Computed values

formula & space group & system & functional & remark & result & experiment \\
\hline
Ca2O6OsSc & P21/c & 300 K & DFT (r2SCAN) & - & median MFP of heat-carrying phonons 40 nm; median group velocity of heat-carrying phonons 3.5 km/s; κ-weighted median phonon relaxation time 10 ps & - \\
B2Ta & I41/amd & - & DFT (r2SCAN) & - & Δ_SC 1.5 meV; relative spread of the superconducting gap 25 %; London penetration length 29 nm; ξ 77 nm; electronic specific heat coefficient γ including electron-phonon enhancement 3.7 mJ/(K² mol of formula units); total density of states at E_F (spin up + spin down) 0.29 per eV per atom & - \\
alpha-FeP4 & - & - & DFT (r2SCAN) & - & root-mean-square displacement of Fe along one axis at 0 K 0.034 Å; root-mean-square displacement of P along one axis at 0 K 0.042 Å & - \\
cubic BN(110) deposited on MgPdF6(01-12) & - & - & r²SCAN+rVV10 & - & work of separation 0.84 J m-2; minimum distance across the interface d_min 1.43 Å; dipole-induced potential shift at the interface -0.46 eV & - \\
Ca10O26P6 & P-3 & - & hybrid DFT (HSE06) & - & theoretical direct band gap 5.10 eV; theoretical E_gap with SO coupling 5.08 eV & - \\
Mn3As7 & Im-3m & - & DFT (r2SCAN) & - & formation enthalpy 0.01 eV atom⁻¹ & - \\
Bi3LaTe6 & C2/m & temperature: 900, bands: hse06, carriers: electrons, doping: 19 & r²SCAN's bands fitted to HSE06's (with spin-orbit coupling) & - & band-gap energy of the bands employed, from HSE06 with spin-orbit coupling (SOC) 0.58 eV & - \\
PPtSb & P213 & - & DFT (r2SCAN) & - & energy above the convex hull 83 meV per atom; atomization energy per atom 4.45 eV atom⁻¹; D_calc 10.08 g/cc; energy of formation including the spin-orbit interaction -0.572 eV atom⁻¹ & - \\
CuLaO3 & Pnma & - & r²SCAN+U & - & net magnetic moment μ 0.00 μ_B/atom & - \\
AsCuMn & Pnma & (210) slab, outermost layer As, subsurface Mn & DFT (r2SCAN) & - & tensile surface stress τ averaged over in-plane directions 1.9 N/m & - \\
BaCuNa2O8V2 & C2/c & - & DFT (r2SCAN) & - & ratio of bulk to shear moduli (K/G) 2.15; longitudinal wave velocity 5.27 km/s; v_t 2.82 km/s; mean sound speed 3.15 km/s; Debye characteristic temperature 396 K; lower limit of lattice thermal conductivity 1.1 W/(m K) & - \\
SeTeZn2 & R3m & +2% isotropic strain within the (0001) plane & hybrid DFT (HSE06) & - & theoretical band gap 1.51 eV & unstrained ZnSe0.5Te0.5 (alloy, F-43m): band gap = 2.3 eV \\
TiW2 & P63/mmc & - & SevenNet-0 (machine-learned potential) & - & elastic modulus C44 32.18 GPa; polycrystalline Poisson's ratio ν (Hill average) 0.400; longitudinal wave speed c_L in a polycrystal 4.299 km/s; isotropic aggregate V_S 1.756 km/s; Debye temperature from elastic constants 228.2 K & - \\
AsBrO4Th & C2/m & - & DFT (r2SCAN) & - & CBM effective mass 2.40 m₀ & - \\
rutile NbO2 & - & (100) slab & r²SCAN+rVV10 & - & surface energy per unit area 1.47 J m-2 & - \\
Pb2PdPt2 & R-3m & - & DFT (PBEsol) & without LO-TO splitting & highest-frequency Γ mode without LO–TO splitting 159 cm⁻¹ & - \\